Task: estimate the r2SCAN+rVV10 result for MnCr2Se6 [C2/m].
Answer: mean Bader basin volume V_Bader of Mn 10.2 Å3, mean Bader basin volume V_Bader of Cr 10.2 Å3 and mean Bader basin volume V_Bader of Se 25.6 Å3

Task: estimate the DFT (r2SCAN) result for orthorhombic EuF3.
Answer: mean Bader basin volume V_Bader of Eu 13.8 Å3 and mean Bader basin volume V_Bader of F 12.3 Å3

Q: What does r2SCAN+rVV10 give for C4H14N16O2 [P-1]?
A: The mean Bader basin volume V_Bader of C is 5.3 Å3, the mean Bader basin volume V_Bader of H is 2.8 Å3, the mean Bader basin volume V_Bader of O is 16.0 Å3 and the mean Bader basin volume V_Bader of N is 13.2 Å3.

Task: estimate the DFT (r2SCAN) result for Pt3Ag2 [I4/mmm].
Answer: mean Bader basin volume V_Bader of Pt 16.2 Å3 and mean Bader basin volume V_Bader of Ag 15.6 Å3

Q: What does DFT (r2SCAN) give for HfTi2C3 [Immm]?
A: The mean Bader basin volume V_Bader of Hf is 10.6 Å3, the mean Bader basin volume V_Bader of Ti is 8.1 Å3 and the mean Bader basin volume V_Bader of C is 13.0 Å3.

Q: What does r2SCAN+rVV10 give for Li2ThI6 [P-31c]?
A: The mean Bader basin volume V_Bader of Li is 4.2 Å3, the mean Bader basin volume V_Bader of Th is 22.7 Å3 and the mean Bader basin volume V_Bader of I is 50.2 Å3.

Q: What does DFT (r2SCAN) give for Ta2WBe2 [P4/mbm]?
A: The mean Bader basin volume V_Bader of Ta is 15.6 Å3, the mean Bader basin volume V_Bader of W is 21.1 Å3 and the mean Bader basin volume V_Bader of Be is 6.1 Å3.

Task: estimate the DFT (r2SCAN) result for La3Ni3Sb4 [I-43d].
Answer: mean Bader basin volume V_Bader of La 21.7 Å3, mean Bader basin volume V_Bader of Ni 16.1 Å3 and mean Bader basin volume V_Bader of Sb 30.0 Å3

Q: What does r2SCAN+rVV10 give for C12H15Cl3NO5P [P21]?
A: The mean Bader basin volume V_Bader of C is 8.2 Å3, the mean Bader basin volume V_Bader of H is 6.2 Å3, the mean Bader basin volume V_Bader of P is 3.6 Å3, the mean Bader basin volume V_Bader of O is 15.9 Å3, the mean Bader basin volume V_Bader of N is 10.5 Å3 and the mean Bader basin volume V_Bader of Cl is 27.2 Å3.

Task: estimate the DFT (r2SCAN) result for MgHf3P4 [P2/c].
Answer: mean Bader basin volume V_Bader of Mg 5.5 Å3, mean Bader basin volume V_Bader of Hf 13.2 Å3 and mean Bader basin volume V_Bader of P 24.9 Å3

Q: What does DFT (r2SCAN) give for CrFeSi [Cmmm]?
A: The mean Bader basin volume V_Bader of Cr is 10.2 Å3, the mean Bader basin volume V_Bader of Fe is 11.3 Å3 and the mean Bader basin volume V_Bader of Si is 11.6 Å3.

Task: estimate the DFT (r2SCAN) result for AcCuSbH [P3m1].
Answer: mean Bader basin volume V_Bader of Ac 25.2 Å3, mean Bader basin volume V_Bader of Cu 15.8 Å3, mean Bader basin volume V_Bader of Sb 33.6 Å3 and mean Bader basin volume V_Bader of H 7.7 Å3

Q: What does DFT (r2SCAN) give for Sr3Pd4Al2 [C2/m]?
A: The mean Bader basin volume V_Bader of Sr is 20.6 Å3, the mean Bader basin volume V_Bader of Pd is 30.1 Å3 and the mean Bader basin volume V_Bader of Al is 15.0 Å3.

Task: estimate the DFT (r2SCAN) result for YPd2 [Cmcm].
Answer: mean Bader basin volume V_Bader of Y 14.2 Å3 and mean Bader basin volume V_Bader of Pd 21.1 Å3

Task: estimate the r2SCAN+U result for RaYb2CoO5 [Immm].
Answer: mean Bader basin volume V_Bader of Ra 25.1 Å3, mean Bader basin volume V_Bader of Yb 12.3 Å3, mean Bader basin volume V_Bader of Co 8.7 Å3 and mean Bader basin volume V_Bader of O 13.0 Å3

Q: What does DFT (r2SCAN) give for Cs2Pb2Ti2O7 [P-3m1]?
A: The mean Bader basin volume V_Bader of Cs is 34.2 Å3, the mean Bader basin volume V_Bader of Pb is 31.2 Å3, the mean Bader basin volume V_Bader of Ti is 8.7 Å3 and the mean Bader basin volume V_Bader of O is 18.4 Å3.